First-principles data

Calculations on a disordered solid solution of VₓNb₁₋ₓB₂ (x = 0.75) (P6/mmm) with r²SCAN yield a mixing enthalpy ΔH_mix of 27.2 meV/atom, an enthalpic interaction parameter of 0.435 eV per shared site, a theoretical density of 5.62 g/cm3 and an excess volume relative to Vegard's law of 0.8 %.
With r²SCAN, we obtain for a disordered solid solution of HfₓMg₁₋ₓB₂ (x = 0.25) (P6/mmm) a mixing enthalpy ΔH_mix of 23.3 meV/atom, an enthalpic interaction parameter of 0.373 eV per shared site, a theoretical density of 4.84 g/cm3 and an excess volume relative to Vegard's law of 0.3 %.
Calculations on a random alloy of Ba0.5Sr1.5Nb5O9 (P4/mmm) with r²SCAN yield a mixing enthalpy ΔH_mix of 0.6 meV/atom, an enthalpic interaction parameter of 0.024 eV per shared site, a theoretical density of 6.42 g/cm3 and an excess volume relative to Vegard's law of 0.0 %.
Calculations on a disordered solid solution of TeₓSe₁₋ₓO₃ (x = 0.875) (R-3c) with r²SCAN yield a mixing enthalpy ΔH_mix of 8.0 meV/atom, an enthalpic interaction parameter of 0.293 eV per shared site, a theoretical density of 6.25 g/cm3 and an excess volume relative to Vegard's law of 0.0 %.
With r²SCAN, we obtain for a disordered solid solution of Y₅Si₁.₅In₁.₅ (P6₃/mcm) a mixing enthalpy ΔH_mix of 15.8 meV/atom, an enthalpic interaction parameter of 0.168 eV per shared site, a theoretical density of 5.05 g/cm3 and an excess volume relative to Vegard's law of 0.1 %.
With r²SCAN, we obtain for a disordered solid solution of ScₓDy₁₋ₓAlO₃ (x = 0.75) (Pnma) a mixing enthalpy ΔH_mix of 13.2 meV/atom, an enthalpic interaction parameter of 0.352 eV per shared site, a theoretical density of 5.21 g/cm3 and an excess volume relative to Vegard's law of 0.3 %.
Calculations on a random alloy of Co2Fe0.25Ti0.75Ga (Fm-3m) with r²SCAN yield a mixing enthalpy ΔH_mix of 24.9 meV/atom, an enthalpic interaction parameter of 0.532 eV per shared site, a net spin magnetic moment per atom of 0.51 μ_B/atom, a theoretical density of 8.23 g/cm3 and an excess volume relative to Vegard's law of -0.9 %.
Calculations on a disordered solid solution of CuAl(S₁₋ₓSeₓ)₂ (x = 0.893) (I-42d) with r²SCAN yield a mixing enthalpy ΔH_mix of 2.9 meV/atom, an enthalpic interaction parameter of 0.061 eV per shared site, a theoretical density of 4.66 g/cm3 and an excess volume relative to Vegard's law of 0.0 %.